First-principles data

According to r2SCAN+rVV10, Ca6SiBi2 (P-62m) has a unit cell volume of 276.6 Å³ and a number of formula units Z of 1. According to LAK, AlNb (P-6m2) has a unit cell volume (2 atoms) of 35.44 Å³. At the r2SCAN level, PtFe (I41/amd) shows a unit cell volume of 111.8 Å³ and a number of formula units Z of 4. At the r2SCAN level, La3ScSb2 (P-4m2) shows a unit cell volume (Z = 1) of 189.6 Å³ and a volume per atom of 31.60 Å³. According to r2SCAN+rVV10, CsB3O5 (P212121) has a unit cell volume of 469.1 Å³, a number of atoms in the cell of 36 and a volume per atom of 13.03 Å³. At the LAK level, Ba2BiInS5 (Cmc21) shows a unit cell volume (36 atoms) of 1039 Å³ and a volume per atom of 28.87 Å³. According to r2SCAN, CrU2N3 (Immm) has a unit cell volume (12 atoms) of 155.6 Å³. According to HISS, chalcopyrite ZnSiN2 has a unit cell volume (Z = 4) of 161.3 Å³.